First-principles data

[DFT-r2SCAN] Sr2CoFeO6 [Cmmm]: magnon bandwidth = 394 meV